First-principles data

EAM (force field) gives CoCu (P63/mmc) a wavenumber of the lowest-lying optical phonon at the Brillouin zone centre (negative if imaginary) of 89.30 cm⁻¹.
DD-r²SCANH with spin-orbit coupling predicts that CsH2O7ScSi2 (P2_1) has a difference between the lowest direct and fundamental band gaps (E_dir − E_g) in DD-r2SCANH of 0.03 eV.
PET-MAD-S 1.6 (machine-learned potential) predicts that HfN4Nb2Zr (I-4m2) has a ΔH_f of -1.5 eV/atom.
r2SCAN predicts that Ag2AuSb (P-3m1) has a volume per atom of 20 Å³/atom.